Calculated properties

| formula | space group | functional | barium phonon band centre [cm⁻¹] | indium phonon band centre [cm⁻¹] | antimony phonon band centre [cm⁻¹] | oxygen phonon band centre [cm⁻¹] |
|---|---|---|---|---|---|---|
| Ba2InOSb | P21/m, No. 11 | r²SCAN+rVV10 | 85 | 107 | 93 | 306 |